La5P4F in I4 / r²SCAN+rVV10 / interband part of Im ε(ω) at a photon energy of 0.5 eV 25 / interband part of Im ε(ω) at a photon energy of 0.75 eV 7.4 / interband part of Im ε(ω) at a photon energy of 1 eV 3.6 / interband part of Im ε(ω) at a photon energy of 1.25 eV 1.7 / interband part of Im ε(ω) at a photon energy of 1.5 eV 1.2 / interband part of Im ε(ω) at a photon energy of 2 eV 3.5
BaNbRuAs2 in I-4m2 / r²SCAN / interband part of Im ε(ω) at a photon energy of 0.5 eV 30 / interband part of Im ε(ω) at a photon energy of 0.75 eV 19 / interband part of Im ε(ω) at a photon energy of 1 eV 17 / interband part of Im ε(ω) at a photon energy of 1.25 eV 19 / interband part of Im ε(ω) at a photon energy of 1.5 eV 13 / interband part of Im ε(ω) at a photon energy of 2 eV 13
NiAu2Ga2 in P21/m / r²SCAN / interband part of Im ε(ω) at a photon energy of 3 eV 14 / interband part of Im ε(ω) at a photon energy of 5 eV 5.8
ZrHfLaN3 in No. 11 / r²SCAN / interband part of Im ε(ω) at a photon energy of 3 eV 5.4 / interband part of Im ε(ω) at a photon energy of 5 eV 6.5
SnCoLa2Ca in No. 123 / r²SCAN / interband part of Im ε(ω) at a photon energy of 3 eV 15 / interband part of Im ε(ω) at a photon energy of 5 eV 7.2
Ag11Sr3 in No. 71 / r²SCAN / interband part of Im ε(ω) at a photon energy of 3 eV 3.2 / interband part of Im ε(ω) at a photon energy of 5 eV 3.7
Al7GaAg4 in No. 164 / r²SCAN / interband part of Im ε(ω) at a photon energy of 0.5 eV 171 / interband part of Im ε(ω) at a photon energy of 0.75 eV 107 / interband part of Im ε(ω) at a photon energy of 1 eV 67 / interband part of Im ε(ω) at a photon energy of 1.25 eV 41 / interband part of Im ε(ω) at a photon energy of 1.5 eV 44 / interband part of Im ε(ω) at a photon energy of 2 eV 23
CaPt2Al9 in I41/amd / r²SCAN / interband part of Im ε(ω) at a photon energy of 0.5 eV 96 / interband part of Im ε(ω) at a photon energy of 0.75 eV 72 / interband part of Im ε(ω) at a photon energy of 1 eV 61 / interband part of Im ε(ω) at a photon energy of 1.25 eV 47 / interband part of Im ε(ω) at a photon energy of 1.5 eV 39 / interband part of Im ε(ω) at a photon energy of 2 eV 30